First-principles data

With r²SCAN+U, we obtain for Mg3FeSi2O8 (Pmc21) a S_vib at 50 K of 6 J/(mol K), a S_vib at 100 K of 32 J/(mol K), a S_vib at 200 K of 118 J/(mol K), a S_vib at 298 K of 202 J/(mol K), a S_vib at 600 K of 396 J/(mol K) and a S_vib at 1000 K of 561 J/(mol K). Calculations on Mn2(SO4)(OH)2 (C2/c) with r²SCAN+U yield a S_vib at 50 K of 13 J/(mol K), a S_vib at 100 K of 50 J/(mol K), a S_vib at 200 K of 122 J/(mol K), a S_vib at 298 K of 184 J/(mol K), a S_vib at 600 K of 324 J/(mol K) and a S_vib at 1000 K of 446 J/(mol K). With r²SCAN+U, we obtain for ZnAlCrO4 (Imma) a S_vib at 50 K of 2.8 J/(mol K), a S_vib at 100 K of 16.1 J/(mol K), a S_vib at 200 K of 56.7 J/(mol K), a S_vib at 298 K of 98.7 J/(mol K), a S_vib at 600 K of 198.1 J/(mol K) and a S_vib at 1000 K of 282.1 J/(mol K). Calculations on ordered Ba0.5Sr0.5CuSeF (P4mm) with DFT-r2SCAN yield a S_vib at 50 K of 23.6 J/(mol K), a S_vib at 100 K of 61.2 J/(mol K), a S_vib at 200 K of 117.2 J/(mol K), a S_vib at 298 K of 154.4 J/(mol K), a S_vib at 600 K of 222.0 J/(mol K) and a S_vib at 1000 K of 272.8 J/(mol K).